Task: estimate the r²SCAN + spin-orbit coupling result for hole-type charge carriers in monoclinic calcium selenite (CaSeO3) (space group P2_1/c, no. 14).
Answer: thermopower at room temperature for a doping level of 1e+18 cm⁻³ 760 μV/K, thermopower at room temperature for a doping level of 1e+19 cm⁻³ 562 μV/K, thermopower at room temperature for a doping level of 1e+20 cm⁻³ 364 μV/K and thermopower at room temperature for a doping level of 1e+21 cm⁻³ 172 μV/K

Task: estimate the r²SCAN + spin-orbit coupling result for CB electrons in monoclinic Sn2InBi3Se8 (space group C2/m, no. 12) (remark: The undoped crystal's own electrons and holes change the coefficient by 10 μV/K or more up to 10¹⁹ per cm³ at 300 K, up to 10¹⁹ at 600 K and up to 10²⁰ at 900 K, and the second set's often at heavier doping and lower temperature too. Those values hang on the gap, and on giving electrons and holes the same relaxation time. r2SCAN usually makes a gap too narrow. HSE06 gives these bands a gap of 0.08 eV).
Answer: thermopower at room temperature for a doping level of 1e+18 cm⁻³ -74 μV/K, thermopower at room temperature for a doping level of 1e+19 cm⁻³ -103 μV/K and thermopower at room temperature for a doping level of 1e+20 cm⁻³ -29 μV/K

Task: estimate the r²SCAN + spin-orbit coupling result for hole-type charge carriers in orthorhombic AlMgON (space group Pca2_1, no. 29).
Answer: thermopower at room temperature for a doping level of 1e+18 cm⁻³ 634 μV/K, thermopower at room temperature for a doping level of 1e+19 cm⁻³ 436 μV/K, thermopower at room temperature for a doping level of 1e+20 cm⁻³ 238 μV/K and thermopower at room temperature for a doping level of 1e+21 cm⁻³ 59 μV/K

Task: estimate the r²SCAN + spin-orbit coupling result for hole-type charge carriers in rhombohedral Rb3ScO6H6 (space group R-3c, no. 167) (remark: The holes are so heavy that they may hop rather than move in bands, which the calculation assumes).
Answer: thermopower at room temperature for a doping level of 1e+18 cm⁻³ 792 μV/K, thermopower at room temperature for a doping level of 1e+19 cm⁻³ 594 μV/K, thermopower at room temperature for a doping level of 1e+20 cm⁻³ 396 μV/K and thermopower at room temperature for a doping level of 1e+21 cm⁻³ 200 μV/K

Task: estimate the r²SCAN + spin-orbit coupling result for CB electrons in monoclinic SnZrF6 (space group P2/c, no. 13).
Answer: thermopower at room temperature for a doping level of 1e+18 cm⁻³ -593 μV/K, thermopower at room temperature for a doping level of 1e+19 cm⁻³ -396 μV/K, thermopower at room temperature for a doping level of 1e+20 cm⁻³ -209 μV/K and thermopower at room temperature for a doping level of 1e+21 cm⁻³ -63 μV/K

Task: estimate the r²SCAN + spin-orbit coupling result for CB electrons in monoclinic BaS3O9 (space group P2_1, no. 4) (remark: The electrons are so heavy that they may hop rather than move in bands, which the calculation assumes).
Answer: thermopower at room temperature for a doping level of 1e+18 cm⁻³ -737 μV/K, thermopower at room temperature for a doping level of 1e+19 cm⁻³ -539 μV/K, thermopower at room temperature for a doping level of 1e+20 cm⁻³ -340 μV/K and thermopower at room temperature for a doping level of 1e+21 cm⁻³ -137 μV/K

Task: estimate the HSE06 + spin-orbit coupling result for holes in Na2CuAs (space group Cmcm).
Answer: thermopower at room temperature for a doping level of 1e+18 cm⁻³ 437 μV/K, thermopower at room temperature for a doping level of 1e+19 cm⁻³ 245 μV/K, thermopower at room temperature for a doping level of 1e+20 cm⁻³ 102 μV/K and thermopower at room temperature for a doping level of 1e+21 cm⁻³ 57 μV/K

Q: What does HSE06 + spin-orbit coupling give for electrons in La3YS6 (space group R-3)?
A: The thermopower at room temperature for a doping level of 1e+18 cm⁻³ is -680 μV/K, the thermopower at room temperature for a doping level of 1e+19 cm⁻³ is -481 μV/K, the thermopower at room temperature for a doping level of 1e+20 cm⁻³ is -283 μV/K and the thermopower at room temperature for a doping level of 1e+21 cm⁻³ is -92 μV/K.

Task: estimate the HSE06 + spin-orbit coupling result for hole-type charge carriers in orthorhombic lanthanum rhodate (LaRhO3) (space group Pnma, no. 62).
Answer: thermopower at room temperature for a doping level of 1e+18 cm⁻³ 600 μV/K, thermopower at room temperature for a doping level of 1e+19 cm⁻³ 402 μV/K, thermopower at room temperature for a doping level of 1e+20 cm⁻³ 214 μV/K and thermopower at room temperature for a doping level of 1e+21 cm⁻³ 81 μV/K

Task: estimate the r²SCAN + spin-orbit coupling result for hole-type charge carriers in monoclinic GaF2 (space group C2/c, no. 15).
Answer: thermopower at room temperature for a doping level of 1e+18 cm⁻³ 611 μV/K, thermopower at room temperature for a doping level of 1e+19 cm⁻³ 414 μV/K, thermopower at room temperature for a doping level of 1e+20 cm⁻³ 223 μV/K and thermopower at room temperature for a doping level of 1e+21 cm⁻³ 64 μV/K

Q: What does r²SCAN + spin-orbit coupling give for electrons in Ba2ZrTaS6 (space group P21/c) (remark: The undoped crystal's own electrons and holes change the coefficient by 10 μV/K or more up to 10²¹ per cm³ at 300 K, up to 10²¹ at 600 K and up to 10²¹ at 900 K, and the second set's often at heavier doping and lower temperature too. Those values hang on the overlap, and on giving electrons and holes the same relaxation time. r2SCAN can close a real gap. HSE06 gives these bands no gap)?
A: The thermopower at room temperature for a doping level of 1e+18 cm⁻³ is -10 μV/K, the thermopower at room temperature for a doping level of 1e+19 cm⁻³ is -10 μV/K, the thermopower at room temperature for a doping level of 1e+20 cm⁻³ is -10 μV/K and the thermopower at room temperature for a doping level of 1e+21 cm⁻³ is -8 μV/K.

Task: estimate the HSE06 + spin-orbit coupling result for CB electrons in tetragonal Nb2LaCsO7 (space group P4/mmm, no. 123).
Answer: thermopower at room temperature for a doping level of 1e+18 cm⁻³ -490 μV/K, thermopower at room temperature for a doping level of 1e+19 cm⁻³ -293 μV/K, thermopower at room temperature for a doping level of 1e+20 cm⁻³ -121 μV/K and thermopower at room temperature for a doping level of 1e+21 cm⁻³ -20 μV/K

Q: What does r²SCAN + spin-orbit coupling give for electrons in Na4P2S6 (space group C2/m)?
A: The thermopower at room temperature for a doping level of 1e+18 cm⁻³ is -462 μV/K, the thermopower at room temperature for a doping level of 1e+19 cm⁻³ is -269 μV/K, the thermopower at room temperature for a doping level of 1e+20 cm⁻³ is -115 μV/K and the thermopower at room temperature for a doping level of 1e+21 cm⁻³ is -40 μV/K.

Task: estimate the r²SCAN + spin-orbit coupling result for CB electrons in monoclinic Cs4Sb2O5 (space group Cm, no. 8).
Answer: thermopower at room temperature for a doping level of 1e+18 cm⁻³ -588 μV/K, thermopower at room temperature for a doping level of 1e+19 cm⁻³ -392 μV/K, thermopower at room temperature for a doping level of 1e+20 cm⁻³ -213 μV/K and thermopower at room temperature for a doping level of 1e+21 cm⁻³ -89 μV/K

Q: What does r²SCAN + spin-orbit coupling give for CB electrons in tetragonal SnZrTe (space group P4/nmm, no. 129) (remark: The undoped crystal's own electrons and holes change the coefficient by 10 μV/K or more up to 10²¹ per cm³ at 300 K, up to 10²¹ at 600 K and up to 10²¹ at 900 K, and the second set's often at heavier doping and lower temperature too. Those values, of which some even have their sign reversed, hang on the overlap, and on giving electrons and holes the same relaxation time. r2SCAN can close a real gap. HSE06 gives these bands no gap)?
A: The thermopower at room temperature for a doping level of 1e+20 cm⁻³ is -12 μV/K and the thermopower at room temperature for a doping level of 1e+21 cm⁻³ is -33 μV/K.

Q: What does HSE06 + spin-orbit coupling give for hole-type charge carriers in rhombohedral cesium bromate (CsBrO3) (space group R3m, no. 160)?
A: The thermopower at room temperature for a doping level of 1e+18 cm⁻³ is 597 μV/K, the thermopower at room temperature for a doping level of 1e+19 cm⁻³ is 400 μV/K, the thermopower at room temperature for a doping level of 1e+20 cm⁻³ is 211 μV/K and the thermopower at room temperature for a doping level of 1e+21 cm⁻³ is 76 μV/K.

Q: What does HSE06 + spin-orbit coupling give for CB electrons in tetragonal K2NaN3H6 (space group P4_2/m, no. 84)?
A: The thermopower at room temperature for a doping level of 1e+18 cm⁻³ is -400 μV/K, the thermopower at room temperature for a doping level of 1e+19 cm⁻³ is -209 μV/K and the thermopower at room temperature for a doping level of 1e+20 cm⁻³ is -68 μV/K.

Q: What does r²SCAN + spin-orbit coupling give for hole-type charge carriers in triclinic AlKH4P4O14 (space group P-1, no. 2)?
A: The thermopower at room temperature for a doping level of 1e+18 cm⁻³ is 747 μV/K, the thermopower at room temperature for a doping level of 1e+19 cm⁻³ is 548 μV/K, the thermopower at room temperature for a doping level of 1e+20 cm⁻³ is 351 μV/K and the thermopower at room temperature for a doping level of 1e+21 cm⁻³ is 156 μV/K.

Task: estimate the HSE06 + spin-orbit coupling result for CB electrons in tetragonal PdFeZr2Sb2 (space group I-42d, no. 122).
Answer: thermopower at room temperature for a doping level of 1e+18 cm⁻³ -525 μV/K, thermopower at room temperature for a doping level of 1e+19 cm⁻³ -329 μV/K, thermopower at room temperature for a doping level of 1e+20 cm⁻³ -151 μV/K and thermopower at room temperature for a doping level of 1e+21 cm⁻³ -48 μV/K

Task: estimate the r²SCAN + spin-orbit coupling result for hole-type charge carriers in tetragonal ZnMgTe2 (space group I-42d, no. 122).
Answer: thermopower at room temperature for a doping level of 1e+18 cm⁻³ 502 μV/K, thermopower at room temperature for a doping level of 1e+19 cm⁻³ 307 μV/K, thermopower at room temperature for a doping level of 1e+20 cm⁻³ 131 μV/K and thermopower at room temperature for a doping level of 1e+21 cm⁻³ 38 μV/K

Task: estimate the HSE06 + spin-orbit coupling result for CB electrons in monoclinic HgAg2SiTeS3 (space group Cm, no. 8).
Answer: thermopower at room temperature for a doping level of 1e+18 cm⁻³ -294 μV/K, thermopower at room temperature for a doping level of 1e+19 cm⁻³ -121 μV/K and thermopower at room temperature for a doping level of 1e+20 cm⁻³ -36 μV/K

Q: What does HSE06 + spin-orbit coupling give for holes in Ag3PO4 (space group C2/c)?
A: The thermopower at room temperature for a doping level of 1e+18 cm⁻³ is 611 μV/K, the thermopower at room temperature for a doping level of 1e+19 cm⁻³ is 413 μV/K, the thermopower at room temperature for a doping level of 1e+20 cm⁻³ is 224 μV/K and the thermopower at room temperature for a doping level of 1e+21 cm⁻³ is 76 μV/K.

Task: estimate the HSE06 + spin-orbit coupling result for hole-type charge carriers in monoclinic In3YS6 (space group P2_1/m, no. 11).
Answer: thermopower at room temperature for a doping level of 1e+18 cm⁻³ 604 μV/K, thermopower at room temperature for a doping level of 1e+19 cm⁻³ 406 μV/K, thermopower at room temperature for a doping level of 1e+20 cm⁻³ 214 μV/K and thermopower at room temperature for a doping level of 1e+21 cm⁻³ 47 μV/K

Q: What does r²SCAN + spin-orbit coupling give for hole-type charge carriers in triclinic In2SiS3 (space group P-1, no. 2) (remark: The undoped crystal's own electrons and holes change the coefficient by 10 μV/K or more up to 10¹⁸ per cm³ at 900 K, and the second set's often at heavier doping and lower temperature too. Those values hang on the gap, and on giving electrons and holes the same relaxation time. r2SCAN usually makes a gap too narrow. HSE06 gives these bands a gap of 1.02 eV)?
A: The thermopower at room temperature for a doping level of 1e+18 cm⁻³ is 460 μV/K, the thermopower at room temperature for a doping level of 1e+19 cm⁻³ is 263 μV/K, the thermopower at room temperature for a doping level of 1e+20 cm⁻³ is 89 μV/K and the thermopower at room temperature for a doping level of 1e+21 cm⁻³ is 18 μV/K.

Task: estimate the HSE06 + spin-orbit coupling result for CB electrons in monoclinic PdSb2S4 (space group P2_1/c, no. 14).
Answer: thermopower at room temperature for a doping level of 1e+18 cm⁻³ -615 μV/K, thermopower at room temperature for a doping level of 1e+19 cm⁻³ -418 μV/K, thermopower at room temperature for a doping level of 1e+20 cm⁻³ -233 μV/K and thermopower at room temperature for a doping level of 1e+21 cm⁻³ -86 μV/K

Q: What does HSE06 + spin-orbit coupling give for electrons in MgZn3S4 (space group P-43m)?
A: The thermopower at room temperature for a doping level of 1e+18 cm⁻³ is -298 μV/K, the thermopower at room temperature for a doping level of 1e+19 cm⁻³ is -124 μV/K and the thermopower at room temperature for a doping level of 1e+20 cm⁻³ is -32 μV/K.

Task: estimate the r²SCAN + spin-orbit coupling result for CB electrons in orthorhombic ZnCa3O4 (space group Cmmm, no. 65).
Answer: thermopower at room temperature for a doping level of 1e+18 cm⁻³ -365 μV/K, thermopower at room temperature for a doping level of 1e+19 cm⁻³ -179 μV/K and thermopower at room temperature for a doping level of 1e+20 cm⁻³ -52 μV/K

Task: estimate the r²SCAN + spin-orbit coupling result for hole-type charge carriers in monoclinic CsNa2Cl3·2H2O (space group C2/c, no. 15).
Answer: thermopower at room temperature for a doping level of 1e+18 cm⁻³ 745 μV/K, thermopower at room temperature for a doping level of 1e+19 cm⁻³ 546 μV/K, thermopower at room temperature for a doping level of 1e+20 cm⁻³ 347 μV/K and thermopower at room temperature for a doping level of 1e+21 cm⁻³ 138 μV/K

Q: What does HSE06 + spin-orbit coupling give for hole-type charge carriers in monoclinic Mg2CaSr3Ba2Si4O16 (space group Pm, no. 6)?
A: The thermopower at room temperature for a doping level of 1e+18 cm⁻³ is 741 μV/K, the thermopower at room temperature for a doping level of 1e+19 cm⁻³ is 543 μV/K, the thermopower at room temperature for a doping level of 1e+20 cm⁻³ is 347 μV/K and the thermopower at room temperature for a doping level of 1e+21 cm⁻³ is 167 μV/K.

Task: estimate the r²SCAN + spin-orbit coupling result for holes in Cu2CdGeTeS3 (space group Cm) (remark: The undoped crystal's own electrons and holes change the coefficient by 10 μV/K or more up to 10¹⁸ per cm³ at 600 K and up to 10¹⁹ at 900 K, and the second set's often at heavier doping and lower temperature too. Those values, of which some even have their sign reversed, hang on the gap, and on giving electrons and holes the same relaxation time. r2SCAN usually makes a gap too narrow. HSE06 gives these bands a gap of 1.17 eV).
Answer: thermopower at room temperature for a doping level of 1e+18 cm⁻³ 533 μV/K, thermopower at room temperature for a doping level of 1e+19 cm⁻³ 342 μV/K, thermopower at room temperature for a doping level of 1e+20 cm⁻³ 185 μV/K and thermopower at room temperature for a doping level of 1e+21 cm⁻³ 75 μV/K

Q: What does HSE06 + spin-orbit coupling give for CB electrons in monoclinic tritin octafluoride (Sn3F8) (space group P2_1/c, no. 14)?
A: The thermopower at room temperature for a doping level of 1e+18 cm⁻³ is -530 μV/K, the thermopower at room temperature for a doping level of 1e+19 cm⁻³ is -334 μV/K, the thermopower at room temperature for a doping level of 1e+20 cm⁻³ is -166 μV/K and the thermopower at room temperature for a doping level of 1e+21 cm⁻³ is -63 μV/K.

Task: estimate the r²SCAN + spin-orbit coupling result for electrons in NaMgH3 (space group Pnma).
Answer: thermopower at room temperature for a doping level of 1e+18 cm⁻³ -434 μV/K, thermopower at room temperature for a doping level of 1e+19 cm⁻³ -250 μV/K, thermopower at room temperature for a doping level of 1e+20 cm⁻³ -114 μV/K and thermopower at room temperature for a doping level of 1e+21 cm⁻³ -60 μV/K